1. Na3TlF6 [P21/c]: DD-RSH-CAM with spin-orbit coupling calculated band gap 9.6 eV
2. HfIn2F8 [C2/m]: MGGAC calculated band gap 4.3 eV
3. Nb2Co2In(100) surface [P4/mbm], t_film = 10.5 Å: DFT (LDA) calculated band gap 0.0 eV
4. MoPd7 [I4/mmm], biaxially strained by -0.75% in the (100) plane: r2SCAN+SOC calculated band gap 0.0 eV
5. C17H14NOP [P-1]: DFT-HSE06 calculated band gap 3.6 eV
6. CuCd3Cl8 [C2/m]: DFT-HSE06 calculated band gap 2.5 eV
7. ScZrIn [I4mm]: AM05 calculated band gap 0.0 eV
8. ordered Ba0.5Ca0.5LiP [P-3m1]: WC+SOC calculated band gap 0.7 eV